Computed values

Compound  Symmetry  Case  Method  Remark  Result  experiment
WSnS4  Cm  sheet, 3 layers  r²SCAN  -  DOS near E_F (about ±0.2 eV) 0.253 states/eV per atom  -
B19 VPt  -  neutral vanadium vacancy (Vac_{V}), V-rich limit  r²SCAN  -  formation energy E_f 2.7 eV  -
Ba₂Ga₇Sn  P-4m2, No. 115  -  r²SCAN  metallic, and in good metals electrons carry most of the heat  κ_e (Wiedemann–Franz, 300 K) 40 W/m-K; B/G ratio 1.63; longitudinal speed of sound 3.88 km s⁻¹; transverse elastic wave velocity v_t 2.26 km s⁻¹; average sound speed v_avg 2.50 km s⁻¹; characteristic Debye temperature Θ 260 K; lower limit of lattice thermal conductivity 0.57 W/m-K  -
YCoSn(1 0 0) surface  Pnma, No. 62  slab thickness = 14.4 Å  LDA  doubtful: it includes the strain energy of another functional's geometry  surface formation energy 1.6 J/m2  -
crystalline Cr3Zr on amorphous HfO2 with 7 O/nm² between them  -  -  r²SCAN  a learned potential made the glass; this method failed its lab check  effective workfunction Φ_eff 3.834 eV  -
γ-zinc(II) chloride  -  -  r2SCAN+rVV10  -  rate of change of the band gap with pressure -5.5 meV/GPa; calculated volume deformation potential of the band gap a_V 0.11 eV; calculated derivative of the smallest direct gap with respect to ln V 0.11 eV; bulk modulus of elasticity 19.0 GPa  ZnCl2 (phase not stated): bulk modulus 15.1 GPa (low-pressure phase)
BiGaTe  Cm, No. 8  H in an interstitial position (Hᵢ)  r2SCAN+rVV10 with HSE06 band edges  -  (+/-) level relative to the valence band maximum 0.79 eV; (+/-) level's depth below the conduction band minimum 0.70 eV  -
SbSe₂  P-3m1, No. 164  -  r2SCAN+rVV10  -  position of the reflectivity dip 640 nm; reflectance at the dip 28 %  -
Rb₆Si₁₀O₂₃  Amm2, No. 38  -  r²SCAN  -  mean Bader atomic volume of rubidium 27.7 Å3; mean Bader atomic volume of silicon 2.8 Å3; mean Bader atomic volume of oxygen 18.5 Å3  -
Pd14ZnBi  P4/mmm  -  r²SCAN  -  magnitude of C_Q(Bi) 67.3 MHz; highest zero-field quadrupole resonance frequency of the Bi nuclei 11.2 MHz  -
Na₈TiAs₄  Fd-3m, No. 227  -  r²SCAN  -  electronic part of the relative permittivity (ε_el) 5.84; ionic dielectric constant 4.12; n 2.42; linear birefringence 0.000; below-bandgap Fresnel reflectance 0.172; electronic dipole polarizability 47.5 Å³ per formula unit  -
Zn4TeSe3  P-43m  Te vacancy  r2SCAN+rVV10 with HSE06 band edges  further charges may be stable  (2+/0) level relative to the valence band maximum 1.00 eV; (2+/0) level's depth below the conduction band minimum 1.13 eV; (0/2-) level relative to the valence band maximum 1.90 eV; (0/2-) level's depth below the conduction band minimum 0.23 eV  -
Ti4RuIr3  Fmmm  -  r²SCAN  -  main component V_zz of the EFG tensor at Ti -0.47 ×10²¹ V/m²; quadrupole asymmetry parameter for titanium 0.53; magnitude of C_Q(Ti) 2.82 MHz; highest zero-field quadrupole resonance frequency of the Ti nuclei 0.586 MHz; main component V_zz of the EFG tensor at Ru 6.19 ×10²¹ V/m²; quadrupole asymmetry parameter for ruthenium 0.30  -
BaAg₂InGa  Imm2, No. 44  -  r²SCAN  -  magnitude of C_Q(In) 103 MHz; highest zero-field quadrupole resonance frequency of the In nuclei 16.8 MHz; main component V_zz of the EFG tensor at Ga -2.67 ×10²¹ V/m²; quadrupole asymmetry parameter for gallium 0.25; magnitude of C_Q(Ga) 11.0 MHz; highest zero-field quadrupole resonance frequency of the Ga nuclei 5.57 MHz  -
Li₂GdHoF₈  I-4, No. 82  -  r²SCAN  -  in-plane (ab) hole effective mass 23 m_e; hole effective mass along the c axis 20 m_e  -
Rb₂MnInBr₆  Fm-3m, No. 225  -  r2SCAN+U+rVV10  -  magnitude of C_Q(In) 14.7 MHz; highest zero-field quadrupole resonance frequency of the In nuclei 2.46 MHz; main component V_zz of the EFG tensor at Br 28.5 ×10²¹ V/m²; quadrupole asymmetry parameter for bromine 0.00; magnitude of C_Q(Br) 213 MHz; highest zero-field quadrupole resonance frequency of the Br nuclei 106 MHz  -
Na₃Mn₂Br₈  C2/m, No. 12  -  HSE06  -  calculated spin-resolved band gap (one channel) 4.45 eV  -
PtSnS₄  P2/m, No. 10  at T = 600 K  r2SCAN+rVV10  -  50% thermal conductivity accumulation frequency 71 cm^-1; 90% thermal conductivity accumulation frequency 127 cm^-1  -
KLiS  P4/nmm, No. 129  -  r²SCAN  -  bulk modulus B 31 GPa  -
MgGa₂Se₂S₂  R-3m, No. 166  N incorporated on the Se sublattice (N_{Se})  r2SCAN+rVV10 with HSE06 band edges  -  (+/0) level relative to the valence band maximum 0.43 eV; (+/0) level's depth below the conduction band minimum 1.95 eV; (0/-) level relative to the valence band maximum 0.62 eV; (0/-) level's depth below the conduction band minimum 1.76 eV  -
AcH₂ (111) grown on Au (111), fit 3  -  -  r2SCAN+rVV10  -  work of separation 2.31 J/m2; closest atomic contact across the interface 3.02 Å; contact potential difference Φ(AcH₂) − Φ(Au) -2.94 eV  -
Na₂SiP₂  Ibam, No. 72  -  r²SCAN  -  energy above hull (E_hull) 0.0 meV per atom; E_coh 3.24 eV atom⁻¹; density 2.08 g cm⁻³  -
Ag (111)/litharge-structured PbO (001) interface  -  -  r2SCAN+rVV10 with HSE06 band edges  -  n-type barrier height 0.69 eV  Ag on PbO: Schottky barrier for electrons 0.95 eV (300 K, n-type, highest reported value)
YPtSi  P-6m2, No. 187  -  r²SCAN  -  shortest Pt–Si distance 2.39 Å; shortest Y–Pt distance 3.12 Å  -
Cs₃Sr₂Br₂Cl₅  I4/mmm, No. 139  -  r2SCAN+rVV10  -  formation energy -2.5 eV atom⁻¹  -
LaMg₃ (111) grown on La₂SiO₅ (010)  -  -  r2SCAN+rVV10  this method failed a lab check: work of separation  work of separation 1.45 J/m2  -
La₃MnAlS₇  P6₃, No. 173  -  r²SCAN  -  root-mean-square displacement of La along one axis at 0 K 0.038 Å; root-mean-square displacement of Mn along one axis at 0 K 0.050 Å; root-mean-square displacement of Al along one axis at 0 K 0.051 Å; root-mean-square displacement of S along one axis at 0 K 0.053 Å  -
K₂Ag₂PuS₄  C2/m, No. 12  -  r²SCAN  -  conduction-band effective mass along b 2.9 m_e; m_e* along a 14 m_e  -
amorphous Ti₀.₃₆Zr₀.₂₇Ta₀.₂₄Al₀.₁₃O₂.₀₅₅  -  -  r²SCAN  a learned potential made the glass  static dielectric constant ε_0 20.662  -
1T-cobalt diselenide  -  2D sheet, thickness of 3 layers  PBEsol+DMFT  -  largest lasting magnetic moment of any d shell in the paramagnetic regime 0.144 μ_B; maximum short-time (τ = 0) d-shell moment 1.363 μ_B; effective mass enhancement 1.203  -
substitutional S on the N site at the HfN(111)/GaN(0001) interface  -  areal density 2.85 × 10¹⁴ cm⁻²  HSE06  the cell has a built-in field; a lone dopant may differ; an idealized interface; the same calculation in r2SCAN failed its lab check on Si and Ge  n-type Schottky barrier Φ_Bn 0.53 eV; Φ_Bp 2.67 eV  -
rhombohedral yttrium oxide fluoride  R-3m, No. 166  Wᵢ migration, q=+2  r²SCAN  In r2SCAN the search met a form with two or more host atoms on other elements' sites, 3.1 eV under the path's top  E_mig within the (0 0 1) plane 4.32 eV; upper-bound estimate of the three-dimensional migration energy barrier 5.68 eV  -